DFT results

Compound	Space group	System	Theory	Remark	Result
LiGeTaO5	P21/c, No. 14	-	DFT-r2SCAN	-	optical permittivity ε_opt 3.65; ionic dielectric constant ε_ion 14.3; optical refractive index 1.91; optical birefringence 0.108; reflectivity below the band gap 0.098; electronic part of the polarisability (αel) 11.2 Å³ per formula unit
strontium thioaluminate	Fddd, No. 70	Al vacancy defect (v_Al), site 32h at 0.08 0.3 0.25	r2SCAN with HSE06 band edges	further charges may be stable	triple donor level (3+/2+) above Ev 0.32 eV; triple donor level (3+/2+) below Ec 4.49 eV; double donor level (2+/+) above Ev 0.84 eV; double donor level (2+/+) below Ec 3.98 eV; transition level (+/-) above Ev 1.89 eV; transition level (+/-) below Ec 2.92 eV
ordered Hf1.5Ti0.5Pb	Fmm2, No. 42	-	DFT-HSE06	-	electronic density of states near the Fermi level (within about 0.2 eV) 0.378 states/eV per atom
Tm6UO12	R-3, No. 148	U on the Tm site (U_Tm)	DD-RSH-CAM	4f levels left out	triple donor level (3+/2+) above Ev 1.40 eV; triple donor level (3+/2+) below Ec 3.90 eV
amorphous Ta82Zr18 oxide	-	-	r2SCAN+rVV10	a learned potential made the glass; this method failed its lab check; its conductivities tend to be low	vibrational thermal conductivity at 100 K in the Allen–Feldman model 0.371 W m-1 K-1; vibrational thermal conductivity at 150 K in the Allen–Feldman model 0.501 W m-1 K-1; vibrational thermal conductivity at 200 K in the Allen–Feldman model 0.595 W m-1 K-1; vibrational thermal conductivity at 250 K in the Allen–Feldman model 0.665 W m-1 K-1; vibrational thermal conductivity at 400 K in the Allen–Feldman model 0.785 W m-1 K-1; vibrational thermal conductivity at 500 K in the Allen–Feldman model 0.825 W m-1 K-1
GaPSeS3	P1, No. 1	-	DFT-r2SCAN	-	C44 28.3 GPa; C55 29.6 GPa; C66 15.4 GPa; C14 1.0 GPa; C15 -0.8 GPa; C16 1.3 GPa
Y3C2	P-3m1	-	r2SCAN+rVV10	-	minimum Y–C interatomic distance 2.38 Å
C7H9N	C2/c, No. 15	at 3 GPa	PBEsol+D3(BJ)	-	computed lowest direct bandgap 3.644 eV